Calculated properties

- Rb4Fe4O7F2 in P321: r2SCAN ρ_calc 3.61 g/cm^3, energy relative to competing phases 36 meV atom⁻¹, cohesive energy of the solid 4.52 eV per atom
- CuSnSbSe3 in Pmn2_1: r2SCAN ρ_calc 5.49 g/cm^3, energy relative to competing phases 16 meV atom⁻¹, cohesive energy of the solid 3.20 eV per atom
- KGdPd4 in F-43m: r2SCAN ρ_calc 8.99 g/cm^3, cohesive energy of the solid 4.00 eV per atom, electronic DOS g(EF) 0.44 per eV per atom
- AgAuI2 in C2/m: r2SCAN+rVV10 ρ_calc 7.26 g/cm^3, cohesive energy of the solid 2.58 eV per atom
- CaSn2P2 in R-3m: r2SCAN ρ_calc 4.58 g/cm^3, energy relative to competing phases -17 meV atom⁻¹, cohesive energy of the solid 3.67 eV per atom, electronic DOS g(EF) 0.07 per eV per atom
- K2PtP2 in Cmcm: r2SCAN+rVV10 ρ_calc 4.33 g/cm^3, energy relative to competing phases 28 meV atom⁻¹, cohesive energy of the solid 3.64 eV per atom
- TiVSn in P-3m1: PBE ρ_calc 6.87 g/cm^3, energy relative to competing phases 97 meV atom⁻¹, cohesive energy of the solid 4.76 eV per atom, electronic DOS g(EF) 0.87 per eV per atom
- Lu6Be5F28 in I-4m2: r2SCAN ρ_calc 4.85 g/cm^3, energy relative to competing phases 63 meV atom⁻¹, cohesive energy of the solid 5.77 eV per atom